- GaCl2I (P-1), at 1 GPa: MACE-MPA-0+D3(BJ) (machine-learned potential) lowest optical phonon at the zone centre (negative if imaginary) 39.73 cm⁻¹
- Ba3OsO7 (P4/mbm): r²SCAN hole mass (in the ab plane) 1.7 m_e, hole mass (along c) 1.6 m_e
- Ti6InGa (Pm-3), (211) surface: GGA-PBEsol surface energy 2.00 J/m²
- monoclinic hafnium(IV) oxide (P21/c), defect pair of Hf-site In and Hf-site Ti: HSE (remark: the host may rearrange around In_Hf–Ti_Hf(+1); the host may rearrange around In_Hf(+1)) binding energy (positive if they attract) (Fermi level at the host's own trapped hole's level) 0.05 eV
- ZB gallium monoarsenide, Ga-site Ag, in the growth that favours it most: r²SCAN with HSE06 band edges (remark: further charges may be stable) formation energy with Fermi level at valence band top (charge 0) 1.89 eV, formation energy with Fermi level at valence band top (charge -1) 2.14 eV, formation energy with Fermi level at valence band top (charge -2) 2.77 eV
- MnHf29N40 (Cm): r²SCAN shear modulus 119 GPa, Young's modulus 296 GPa
- Na3TbEr2Te6 (C2/m): r²SCAN+rVV10 shifted to the HSE06 gap (remark: 4f levels left out) theoretical onset above band gap 1.13 eV, onset of direct absorption at 10 per μm 3.00 eV, direct absorption at 589 nm 0.00 per μm, efficiency of an ideal solar cell 0.5 μm thick by direct absorption 3.2 %
- orthorhombic gallium sesquiselenide: r²SCAN+rVV10 electrons per atom (filled shells, Ga 4s) 1.0, band centre from the valence band top (filled shells, Ga 4s) -7.82 eV, electrons per atom (filled shells, Ga 4p) 1.7, electrons per atom (filled shells, Se 4p) 4.4, band centre from the valence band top (filled shells, Se 4p) -3.21 eV
- B2NP (I-42d): HSE06+BSE refractive index at 589 nm with excitons 2.752
- Heusler Pd2ZrIn: r²SCAN formation energy -0.75 eV per atom
- C36H26S4 (P-1): r²SCAN+rVV10 shifted to the HSE06 gap refractive index at 589 nm (at 32° from a) 1.57, refractive index at 589 nm (at 39° from c) 1.75, refractive index at 589 nm (at 45° from b) 5.99
- I-42d CaGeN2(001) on Fm-3m NaCl(100): r²SCAN+rVV10 with HSE06 band edges valence offset (film less substrate) 2.57 eV, conduction offset (film less substrate) -0.10 eV
- MgCoNiSn (F-43m): r²SCAN + SOC orbital moments (spins along a, Co) 0.056 μB, orbital moments (spins along a, Ni) 0.013 μB
- MgOsO4(130) surface (Cmmm): r²SCAN (remark: may be polar) surface energy 1.14 J/m²
- C18H20CuN2O10S2 (P-1): r²SCAN+rVV10 distance to the next valence band of its spin 0.70 eV, distance to the valence top of the other spin 0.70 eV
- MoTeS/WTeSe bilayer: r²SCAN+rVV10 binding energy 17.85 meV/Å², spacing 3.407 Å, interface dipole 0.113 eV
- sodalite-type Ca4Al6O12Te: HSE theoretical band gap 4.19 eV
- Ag2GeTe3 (Cmc21), (110) surface, ending in GeTe2 over Ag: r²SCAN+rVV10 surface energy 0.33 J/m²
- Na4CuAuP2 (C2/m): r²SCAN hole mass (at 2° from the normal to the ab plane) 0.16 m_e, hole mass (at 2° from a) 1.4 m_e, hole mass (along b) 5.3 m_e
- La3AuSiS7(10-10) surface (P63), terminated by half a layer of Au over S: r²SCAN surface energy 0.68 J/m²
- Ca2RuGe2 (C2/m): r²SCAN+rVV10 density 5.07 g/cm³, energy above competing phases 35 meV/atom, cohesive energy 4.48 eV/atom, states at Fermi level 0.54 per eV per atom
- BaRhGa2 (Cmcm): r²SCAN (remark: metallic, and in good metals electrons carry most of the heat) bulk over shear modulus 2.35, longitudinal sound speed 3.73 km/s, transverse sound speed 1.95 km/s, mean sound speed 2.18 km/s, Debye temperature 227 K, minimum lattice thermal conductivity 0.52 W/(m K)
- Mg3V2O8 (magnesium orthovanadate) (R-3m): r²SCAN mean linear thermal expansion (1000 K) 11.2 ppm/K, mean linear thermal expansion (1300 K) 11.4 ppm/K
- LaPtAl5 (P4/mmm): r²SCAN states at the Fermi level per eV per atom of its element (La 5d) 0.48, states at the Fermi level per eV per atom of its element (La 4f) 0.18, states at the Fermi level per eV per atom of its element (Pt 5d) 0.17, states at the Fermi level per eV per atom of its element (Al 3p) 0.27